Simulation summary

- BaGaSn3 (I4mm): DFT (r2SCAN) energy above the convex hull 61 meV/atom, energy of cohesion 3.31 eV/atom, total DOS at the Fermi energy 0.37 per eV per atom, bare electronic specific heat coefficient γ 4.35 mJ/(mol K²), ρ 6.31 g cm⁻³, heat of formation with spin-orbit effects included -0.380 eV/atom